V3Pd on N-terminated diamond(110) by DFT (r2SCAN) => interface energy 4.50 J/m²
β-TeO3 by DFT (r2SCAN) => mean linear thermal expansion (100 K) 2.0 ppm/K, mean linear thermal expansion (200 K) 5.6 ppm/K, mean linear thermal expansion (300 K) 7.7 ppm/K, mean linear thermal expansion (400 K) 8.7 ppm/K, mean linear thermal expansion (500 K) 9.4 ppm/K, mean linear thermal expansion (700 K) 10.0 ppm/K
monoclinic AlMo3N5 (P21) by DFT (r2SCAN) => volume 10.2 Å³/atom
tetragonal HfFePdAl (I-4m2), neutral Al-on-Pd antisite, 32-atom supercell, elemental reference states by PET-OMat-S (machine-learned potential) => formation energy 1.22 eV
tetragonal CaLaH5 (I41md) by DFT (r2SCAN) => mean Bader basin volume (Ca) 13.3 Å³, mean Bader basin volume (La) 20.4 Å³, mean Bader basin volume (H) 9.9 Å³
monoclinic Co2TeO3Cl2 (P21/m), 2D sheet, 2L by rVV10 => cleavage energy 0.77 J/m2
trigonal Ga2AlBP4 (P3m1) by Hartree-Fock => theoretical band gap 7.01 eV
hexagonal Y3MnAlS7 (P63), (12-30) surface, outermost layer 2 S, subsurface S, from the bulk band edges by hybrid DFT (HSE06) => surface electron affinity 3.82 eV
wurtzite AlN (P63mc), defect pair of Ti replacing Al and Sc replacing Al by hybrid DFT (HSE06) (remark: shallow levels aren't counted) => highest stable charge 1 e, lowest stable charge -1 e
half-Heusler TiPdSn by DFT (r2SCAN) => bulk modulus 132 GPa
hexagonal Ca2Ga (P-62m) by DFT (r2SCAN) => states at the Fermi level 0.75 per eV per atom
Li2Ni5O10 (C2/m) by r²SCAN+U => Curie temperature 8.5 K, mean field temperature 18 K, Curie Weiss temperature 18 K, magnon bandwidth 19 meV, spin wave stiffness 12 meV Å², exchange stiffness 0.06 pJ/m